Calculated properties

| Crystal | Symmetry | Case | Functional | Remark | Result |
|---|---|---|---|---|---|
| monoclinic Y₂SnTe₄ | C2/m | (1 0 0)-oriented surface, outermost layer a half layer of Sn, subsurface Te, from the bulk band edges | hybrid DFT (HSE06) | - | surface IP 4.67 eV |
| tetragonal Pt₆InSn | P4/mmm | - | DFT (r2SCAN) | - | number of electrons in occupied 5d states per Pt atom 9.0; occupied Pt 5d band center relative to the Fermi level -3.21 eV; number of electrons in occupied 5s states per In atom 1.2; occupied In 5s band center relative to the Fermi level -6.23 eV; number of electrons in occupied 5p states per In atom 2.1; occupied In 5p band center relative to the Fermi level -4.74 eV |
| monoclinic NbV₂Te₆ | C2/m | - | r²SCAN+rVV10 | - | E_exfol 22.4 meV/Å²; energy cost per atom of exfoliating a layer 86 meV per atom; monolayer density of states at the Fermi level 0.32 per eV per atom; work function of the layer 5.05 eV; geometric thickness of one layer (without vdW radii) 3.67 Å |
| K2CeSi6O15 | C2/c | - | hybrid DFT (HSE06) | - | calculated E_gap 4.33 eV |
| orthorhombic Y₂Al₃Si | Pmm2 | - | DFT (r2SCAN) | - | compression modulus 74 GPa |
| orthorhombic TiWMo₄Cr₂C₈ | Fmm2 | - | vdW-DF-C09 | - | near-Fermi-level density of states (DOS, window half-width ≈ 0.4 eV) 0.456 states/eV per atom |
| tetragonal HfGeN₂O | I4mm | - | DFT-PBEsol | without LO-TO splitting | highest Γ-point phonon frequency 861 cm-1 |
| VFe3 | Fm-3m | - | phonons alone in PBEsol, with the spins held in order, at 300 K | - | phonon contribution to the electrical resistivity at 300 K 17.45 micro-ohm cm; mean free path of conduction electrons at 300 K limited by lattice vibrations alone 9.3 nm |